Simulation summary

Ag2HgSI2 (100) surface in Cmc21, #36 / r2SCAN+rVV10 / surface energy: 0.23 J/m2
Ni3InAl2 (110) surface in P4/mmm, #123, 8.3-Å-thick slab / GAM (remark: doubtful: it includes the strain energy of another functional's geometry) / surface energy: 1.72 J/m2
Dy2Sn2O7 in Fd-3m, (111) surface / DFT-r2SCAN / surface energy: 1.37 J/m2
HfSe2S in P21/m, (100) surface / r2SCAN+rVV10 / surface energy: 0.33 J/m2
LiSbTe2 (01-15) surface in R-3m, #166 / r2SCAN+rVV10 / surface energy: 0.40 J/m2
La2Mn3Cu9As7 (21-31) surface in P-6, #174 / DFT-r2SCAN / surface energy: 0.88 J/m2
Sr5(AsO4)3F in P63/m, (10-11) surface, ending in half a plane of O over Sr, O, half a plane of O and SrAsO / DFT-r2SCAN / surface energy: 0.75 J/m2
SrZnFe(PO4)2 (1-11) surface in P-1, #2 / DFT-r2SCAN / surface energy: 0.53 J/m2
Rb3Cu2Cl7 in Ccce, (001) surface, ending in 2 Cl over Rb3Cu2Cl3 / r2SCAN+rVV10 / surface energy: 0.26 J/m2
Sr5Si2N6 (11-1) surface in C2/c, #15, outermost layer Sr, subsurface N / DFT-r2SCAN / surface energy: 0.91 J/m2
AgScCr2O8·2H2O in P-1, (010) surface, ending in H over half a plane of O2H2 and O / DFT-r2SCAN / surface energy: 0.26 J/m2
KNdF4 (001) surface in Pnma, #62 / DFT-r2SCAN / surface energy: 0.44 J/m2
Cu2ZnSiTe3S (011) surface in P1, #1 / DFT-r2SCAN / surface energy: 0.37 J/m2
GaO in Pnnm, (100) surface / DFT-r2SCAN / surface energy: 0.97 J/m2
Sc2OI3 (100) surface in C2/m, #12 / r2SCAN+rVV10 / surface energy: 0.12 J/m2
FeAu4 in I4/m, (231) surface / DFT-r2SCAN / surface energy: 1.09 J/m2
Cu2Ge3O8 (100) surface in C2/m, #12 / DFT-r2SCAN / surface energy: 0.65 J/m2
In2Au2Sn (010) surface in P21/m, #11, 7.1-Å-thick slab / HISS+SOC (remark: doubtful: it includes the strain energy of another functional's geometry) / surface energy: 0.76 J/m2
Pt4InSn3 (10-10) surface in P63/mmc, #194 / DFT-r2SCAN / surface energy: 1.02 J/m2
MnAl7Nb8O31F in Cm, (021) surface / DFT-r2SCAN / surface energy: 0.97 J/m2
Mg2Rh3Zn in Cmmm, (010) surface, ending in MgRh over RhZn / DFT-r2SCAN / surface energy: 1.72 J/m2
AgBi3 in R-3m, (11-26) surface / r2SCAN+rVV10 / surface energy: 0.57 J/m2
Co2MoSi3 (11-20) surface in R3m, #160, 9.5-Å-thick slab / optB86b-vdW (remark: doubtful: it includes the strain energy of another functional's geometry) / surface energy: 2.44 J/m2
rock-salt lead polonide (331) surface / r2SCAN+rVV10 / surface energy: 0.44 J/m2
HfOsGe (10-11) surface in P-62m, #189 / DFT-r2SCAN / surface energy: 2.19 J/m2
Mg3HgSe4 in P-43m, (310) surface / r2SCAN+rVV10 (remark: perhaps lowered by a distortion) / surface energy: 0.64 J/m2
Ta5Nb4Ni28 (20-3) surface in C2/m, #12, ISPIN = 1 / DFT-r2SCAN / surface energy: 2.72 J/m2
HoZrAl4 in F-43m, (110) surface / DFT-r2SCAN / surface energy: 1.64 J/m2
ZnMn2Se4 (100) surface in Fd-3m, #227 / DFT-r2SCAN / surface energy: 0.45 J/m2
Mn2Al3 (310) surface in P4132, #213 / DFT-r2SCAN / surface energy: 1.56 J/m2
Ba5SSe4 (100) surface in Immm, #71, 6.9-Å-thick slab / DFT-HSE06 / surface energy: 0.71 J/m2
α-nickel(II) molybdate (11-1) surface, outermost layer 2 O, subsurface O / r2SCAN+U / surface energy: 0.88 J/m2